- NiAs-type NbS: r2SCAN meta-GGA imaginary part of the dielectric constant due to interband transitions at 3 eV 12, imaginary part of the dielectric constant due to interband transitions at 5 eV 4.9
- SiGe$_3$S$_8$ (space group I$\bar{4}$2m): DFT-LDA formation energy -0.49 eV per atom
- La$_8$AgSn$_2$ (space group C2/m): r2SCAN meta-GGA color coordinate L* 80, color coordinate a* 0.00, CIELAB yellow-blue coordinate b* 3, chroma C* 3
- wurtzite AlN (space group P6$_3$mc), oxygen–germanium defect pair (O$_{N}$–Ge$_{Al}$): HSE06 hybrid DFT (remark: shallow levels aren't counted) highest stable q 2 e, minimum stable defect charge q -2 e
- B2CeRu2 (space group Fddd, orthorhombic): r2SCAN meta-GGA B quadrupolar coupling magnitude 1.03 MHz, position of the highest-frequency peak in the boron NQR spectrum 0.563 MHz
- Mg$_3$ZnSe$_4$ (space group P$\bar{4}$3m): MACE-MPA-0 (machine-learned potential) bulk modulus 49 GPa
- AlSe$_2$ (space group C2/m): r²SCAN+rVV10 in-plane electron mass 0.40 m_0, electron DOS mass m$_{de}$ 0.53 m_0, effective conduction band density of states (300 K) 9.8e+18 per cm³, energy separation between the two lowest conduction bands 1.09 eV, effective hole mass 0.54 m_0, in-plane hole effective mass 0.38 m_0
- LaRhGe2Si (space group I4mm): r2SCAN meta-GGA (remark: metallic, and in good metals electrons carry most of the heat) B/G ratio 1.95, longitudinal sound velocity 5.08 km s⁻¹, transverse sound velocity 2.80 km s⁻¹, Debye velocity 3.12 km s⁻¹, Debye temperature (Θ$_D$) 347 K, minimum lattice thermal conductivity κ$_{min}$ 0.83 W/m-K
- K$_2$VTe$_3$O$_{12}$ (space group R$\bar{3}$m): r2SCAN meta-GGA electric field gradient V$_{zz}$ at K 0.15 ×10²¹ V/m², asymmetry parameter η of the K EFG tensor 0.00, K quadrupolar coupling magnitude 0.219 MHz, position of the highest-frequency peak in the potassium NQR spectrum 0.110 MHz, electric field gradient V$_{zz}$ at V -9.84 ×10²¹ V/m², asymmetry parameter η of the V EFG tensor 0.00
- C$_9$H$_{10}$AsNO$_4$ (space group P$\bar{1}$): r²SCAN+rVV10 conduction-band effective mass 4.20 m_0
- TaMo$_2$B$_4$ (space group Immm): r2SCAN meta-GGA (remark: metallic, and in good metals electrons carry most of the heat) B/G ratio 1.49, longitudinal sound velocity 7.78 km s⁻¹, transverse sound velocity 4.63 km s⁻¹, Debye velocity 5.12 km s⁻¹, Debye temperature (Θ$_D$) 713 K, minimum lattice thermal conductivity κ$_{min}$ 2.1 W/m-K
- 2-MnP$_4$: revTPSS magnetic moment 0.00 μB per atom
- LaCo5Ga7 (space group Imm2): r2SCAN meta-GGA saturation magnetization 0.47 T, spin polarisation P(E$_F$) -37 %
- AgOs(PO$_4$)$_2$ (space group C2/m): r2SCAN meta-GGA electron DOS mass m$_{de}$ 12 m_0, effective conduction band density of states (300 K) 1e+21 per cm³, ΔE to next CB (same spin) 0.14 eV, effective hole mass 6.8 m_0, valence band DOS mass 9.9 m_0, N$_V$ (300 K) 7.8e+20 per cm³
- Mo$_2$Ru (space group P$\bar{3}$m1): r2SCAN meta-GGA stiffness matrix element C33 438.0 GPa, stiffness matrix element C44 80.68 GPa, ν (Hill average) 0.373, isotropic aggregate V$_P$ 5.960 km s⁻¹, aggregate shear-wave velocity V$_S$ 2.679 km s⁻¹, Debye temperature derived from elastic moduli 364.4 K
- Zr$_3$Co$_2$Au$_3$ (space group P$\bar{6}$2m): r2SCAN meta-GGA bulk modulus 148 GPa
- HfCrZn$_{11}$ (space group C2/m): r2SCAN meta-GGA Hf 5d PDOS at E$_F$ (states/eV/Hf atom) 0.87, Cr 3d PDOS at E$_F$ (states/eV/Cr atom) 0.50, Zn 3d PDOS at E$_F$ (states/eV/Zn atom) 0.007
- VTe2 (space group C2/m): r²SCAN+rVV10 N(E$_F$) including spin-orbit coupling 0.47 per eV per atom
- SrPt$_3$O$_6$ (space group Cmmm), temperature: 300, mass of: Pt, mass: 106.4: Boltzmann equation in r²SCAN, with Pt's mass set to 106.4 off-diagonal share of the phonon thermal conductivity at 300 K from r2SCAN Boltzmann transport with one atomic species assigned a different mass 0.51 %, four-phonon contribution to the total scattering rate of heat-carrying phonons at 300 K with one element's mass modified (BTE, r2SCAN) 7.2 %, phonon MFP at 50% κ$_L$ accumulation at 300 K from the r2SCAN BTE with the atomic mass of one element modified 152.8 nm, κ$_{ph}$,a (300 K, r2SCAN BTE, modified mass for one atomic species) 34.22 W/m-K, b-axis lattice thermal conductivity at 300 K (BTE, r2SCAN) with the atomic mass of one element changed 32.96 W/m-K, c-axis lattice thermal conductivity at 300 K from the Boltzmann transport equation in r2SCAN with the atomic mass of one element altered 42.76 W/m-K
- AuAgIn$_4$(101) surface (space group P4/mmm), film 3.8 angstroms in thickness: DFT (PBEsol) DOS near E$_F$ (about ±0.2 eV) 0.421 states/eV per atom
- MgSe (space group I4/m): r²SCAN+rVV10 theoretical E$_{gap}$ 3.33 eV [lab value: MgSe (zinc blende, F-43m): band gap 4.05 eV (300 K)]
- Ca$_2$BiMnO$_6$(010) surface (space group P$\bar{1}$): r2SCAN meta-GGA surface energy 0.84 J/m²
- Na$_2$ZnGeTe$_4$ (space group I$\bar{4}$): PET-OMat-S (machine-learned potential) formation energy -0.50 eV per atom
- Co2NdSi2 (space group I4/mmm, tetragonal): r2SCAN meta-GGA reflectivity at 450 nm 37 %, reflectivity at 550 nm 41 %, reflectivity at 633 nm 42 %, reflectivity at 650 nm 45 %
- BaFe$_2$O$_4$ (space group Cmc2$_1$): r²SCAN+U S$_{11}$ at 0 K 12.4 1/TPa, S$_{22}$ at 0 K 11.3 1/TPa, S$_{33}$ at 0 K 12.3 1/TPa, S$_{12}$ at 0 K -3.50 1/TPa, S$_{13}$ at 0 K -1.89 1/TPa, S$_{23}$ at 0 K -5.48 1/TPa
- TaW$_2$Mo$_4$ (space group Cm): PET-OMAD-S (machine-learned potential) Hill shear modulus 97.22 GPa, Hill Young's modulus E$_H$ 259.2 GPa, ν (Hill average) 0.333, isotropic aggregate V$_P$ 5.257 km s⁻¹, aggregate shear-wave velocity V$_S$ 2.628 km s⁻¹, Debye temperature derived from elastic moduli 350.4 K
- LiCaGaN$_2$ (space group P2$_1$/c), electron transport: r²SCAN + spin-orbit coupling (S²σ/τ)_max at T = 300 K 11 ×10¹⁰ W/(m K² s), (S²σ/τ)_max at T = 600 K 34 ×10¹⁰ W/(m K² s), (S²σ/τ)_max at T = 900 K 57 ×10¹⁰ W/(m K² s)
- Y$_2$NiPtC (space group P4/mmm): r2SCAN meta-GGA (remark: metallic, and in good metals electrons carry most of the heat) electronic contribution to the thermal conductivity at 300 K (Wiedemann–Franz law) 30 W/m-K, B/G ratio 2.20, longitudinal sound velocity 4.97 km s⁻¹, transverse sound velocity 2.65 km s⁻¹, Debye velocity 2.96 km s⁻¹, Debye temperature (Θ$_D$) 338 K, minimum lattice thermal conductivity κ$_{min}$ 0.84 W/m-K
- FeTe$_2$O$_5$Br (space group P2$_1$/c): r²SCAN+U+rVV10 nearest-neighbour Te–O distance 1.86 Å, nearest-neighbour Fe–O distance 1.91 Å, nearest-neighbour Te–Br distance 2.56 Å
- V$_3$Rh$_5$ (space group Cmmm): r2SCAN meta-GGA cell volume per atom 13.5 Å3/atom
- R-3m RbLuO2(10-11) on I-42d AgAlSe2(110): r²SCAN+rVV10 separation work 1.35 J/m², shortest interatomic distance across the interface 1.73 Å, interfacial dipole energy -3.76 eV
- zinc-blende ZnTe, diffusion of the Li$_{Zn}$-V$_{Zn}$ complex, triply negative: HSE06 hybrid DFT (remark: The guest and the vacancy have formal charges of one sign, so they may repel, and be kept together only by the definition) E$_{mig}$ for 3D diffusion 1.20 eV, peak energy of the highest guest-atom jump 0.45 eV